Mg4Nb2O9 [P-3c1] by r2SCAN -> volume of the conventional unit cell 321.6 Å³, number of formula units Z 2
CaZn2 [Imma] by PBEsol -> volume of the conventional unit cell (Z = 4) 241.3 Å³, volume per atom 20.11 Å³
Ba2SrAu3In9 [Fmm2] by PET-OMAD-S (machine-learned potential) -> volume of the conventional unit cell (Z = 4) 1595 Å³
CdSnS2 [C2/m] by r2SCAN -> volume of the conventional unit cell (Z = 4) 359.1 Å³
RbNb(AsO4)2 [C2/m] by r2SCAN -> volume of the conventional unit cell (Z = 2) 403.9 Å³, volume per atom 16.83 Å³
Na2TeI6 [P-31c] by r2SCAN+rVV10 -> volume of the conventional unit cell (18 atoms) 691.7 Å³
germanium by PET-OMat-S (machine-learned potential) -> volume of the conventional unit cell (8 atoms) 191.9 Å³
manganese mononitride [P-62m] by PBEsol -> volume of the conventional unit cell (6 atoms) 52.90 Å³
HfTi2N3 [P-3m1] by PBE -> volume of the conventional unit cell 62.10 Å³, number of formula units Z 1, volume per atom 10.35 Å³
ordered GaAs0.375Sb0.625 [R3m] by MACE-MPA-0 (machine-learned potential) -> volume of the conventional unit cell (hexagonal axes, 48 atoms) 1323 Å³
SnWS2Se2 [P-3m1] by vdW-DF3-opt1 -> volume of the conventional unit cell (Z = 1) 128.4 Å³
Li2Mg3Si2 [R3m] by r2SCAN -> volume of the conventional unit cell (hexagonal axes) 383.9 Å³, number of formula units Z 3, volume per atom 18.28 Å³